{"formula": "MgYPtGe₂", "sg": "I-4m2", "xc": "PET-OMat-S (machine-learned potential)", "remark": "without LO-TO splitting", "highest zone-center phonon frequency [cm⁻¹]": 300}
{"formula": "ordered CdSe₀.₂Te₀.₈", "sg": "I-4", "xc": "r2SCAN", "remark": "without LO-TO splitting", "highest zone-center phonon frequency [cm⁻¹]": 171}
{"formula": "ordered KCd₀.₅Zn₀.₅P", "sg": "P-6m2", "xc": "PET-OMat-S (machine-learned potential)", "remark": "without LO-TO splitting", "highest zone-center phonon frequency [cm⁻¹]": 310}
{"formula": "MoPt₂Au₂", "sg": "P-3m1", "case": "+2% axial strain in the [1-100] direction", "xc": "r2SCAN", "remark": "without LO-TO splitting", "highest zone-center phonon frequency [cm⁻¹]": 230}